First-principles data

According to DFT (r2SCAN), Ba2 Ca1 O6 U1 (space group P21/c, No. 14) has a K/G of 2.29, a longitudinal wave speed cL of 5.00 km s⁻¹, a shear sound velocity of 2.63 km s⁻¹, an average speed of sound of 2.94 km s⁻¹, a Debye temperature (ΘD) of 344 K and a minimal lattice thermal conductivity (k_min) of 0.88 W/m·K.
According to DFT (r2SCAN), Ca1 In7 Ir2 (space group I4/mmm, No. 139) (remark: metallic, and in good metals electrons carry most of the heat) has a K/G of 2.47, a longitudinal wave speed cL of 3.64 km s⁻¹, a shear sound velocity of 1.87 km s⁻¹, an average speed of sound of 2.09 km s⁻¹, a Debye temperature (ΘD) of 220 K and a minimal lattice thermal conductivity (k_min) of 0.51 W/m·K.
At the DFT (r2SCAN) level, Ba5SrAg6 (space group Cmmm) (remark: metallic, and in good metals electrons carry most of the heat) shows a K/G of 2.12, a longitudinal wave speed cL of 2.69 km s⁻¹, a shear sound velocity of 1.45 km s⁻¹, an average speed of sound of 1.62 km s⁻¹, a Debye temperature (ΘD) of 150 K and a minimal lattice thermal conductivity (k_min) of 0.30 W/m·K.
At the DFT (r2SCAN) level, Cu1 Mg2 Sr1 (space group Cmcm, No. 63) (remark: metallic, and in good metals electrons carry most of the heat) shows a K/G of 1.76, a longitudinal wave speed cL of 4.22 km s⁻¹, a shear sound velocity of 2.40 km s⁻¹, an average speed of sound of 2.67 km s⁻¹, a Debye temperature (ΘD) of 271 K and a minimal lattice thermal conductivity (k_min) of 0.58 W/m·K.
According to DFT (r2SCAN), Mo2 Ta1 (space group I4/mmm, No. 139) (remark: metallic, and in good metals electrons carry most of the heat) has a K/G of 2.19, a longitudinal wave speed cL of 5.68 km s⁻¹, a shear sound velocity of 3.03 km s⁻¹, an average speed of sound of 3.38 km s⁻¹, a Debye temperature (ΘD) of 397 K and a minimal lattice thermal conductivity (k_min) of 1.0 W/m·K.
According to DFT (r2SCAN), Ga5 Mg1 Zn1 (space group P4/mmm, No. 123) (remark: metallic, and in good metals electrons carry most of the heat) has a K/G of 5.94, a longitudinal wave speed cL of 3.56 km s⁻¹, a shear sound velocity of 1.32 km s⁻¹, an average speed of sound of 1.50 km s⁻¹, a Debye temperature (ΘD) of 170 K and a minimal lattice thermal conductivity (k_min) of 0.50 W/m·K.
According to DFT (r2SCAN), Chevrel-phase NdMo6S8 (remark: metallic, and in good metals electrons carry most of the heat) has a K/G of 1.91, a longitudinal wave speed cL of 5.19 km s⁻¹, a shear sound velocity of 2.88 km s⁻¹, an average speed of sound of 3.21 km s⁻¹, a Debye temperature (ΘD) of 361 K and a minimal lattice thermal conductivity (k_min) of 0.87 W/m·K.
According to r²SCAN+U, trirutile cobalt antimonate has a K/G of 2.02, a longitudinal wave speed cL of 7.13 km s⁻¹, a shear sound velocity of 3.89 km s⁻¹, an average speed of sound of 4.34 km s⁻¹, a Debye temperature (ΘD) of 576 K and a minimal lattice thermal conductivity (k_min) of 1.6 W/m·K.